DFT results

compound	space group	system	theory	remark	lowest optical phonon frequency at Γ (imaginary shown as negative) [cm-1]
NaBiTi2O6	R3	cell parameters taken from NaBiHf2O6	HSE03+SOC	doubtful	-28.13